Computed values

crystal  symmetry  theory  result
corundum-type titanium(III) oxide  R-3c  PBE  volume of the unit cell (hexagonal axes) 316.5 Å³; number of atoms in the cell 30; volume per atom 10.55 Å³
RhSb3  Im-3  r2SCAN  volume of the unit cell (Z = 8) 808.3 Å³
chalcopyrite silver indium telluride  -  r2SCAN  volume of the unit cell 544.9 Å³; number of atoms in the cell 16; volume per atom 34.06 Å³
LaB3C3  Cmme  r2SCAN  unit cell volume (Z = 4) 330.4 Å³; volume per atom 11.80 Å³
AlBP2  P-4m2  r2SCAN0  cell volume V (Z = 2) 124.4 Å³
magnesium indium selenide  R-3m  PBE+D3(BJ)  unit cell volume (hexagonal axes, Z = 3) 567.9 Å³
AgAuSnTe3  Cc  HSE06  volume of the conventional unit cell (24 atoms) 798.5 Å³
PtCo4Al7  Pmmm  SevenNet-l3i5 (machine-learned potential)  unit cell volume (12 atoms) 180.7 Å³
UCaBa2O6  P2_1/c  r2SCAN+D3(BJ)  unit cell volume (20 atoms) 324.2 Å³; volume per atom 16.21 Å³
Cd3Se2S  Cmc21  r2SCAN  unit cell volume 663.7 Å³; number of formula units Z 4; volume per atom 27.66 Å³
SrBaO2  P4/mmm  rigid-ion Morse (force field)  unit cell volume 76.11 Å³; number of formula units Z 1
Al4BSb5  R3m  rev-vdW-DF2  volume of the unit cell (hexagonal axes) 841.0 Å³; number of atoms in the cell 30; volume per atom 28.03 Å³